{"formula": "TaN", "sg": "P6₃/mmc", "xc": "PBEsol", "cell volume [Å³]": 42.24, "number of formula units Z": 2}
{"formula": "Co2Pt", "sg": "P-3m1", "xc": "PET-OMat-S (machine-learned potential)", "volume of the unit cell [Å³]": 38.37, "number of formula units Z": 1}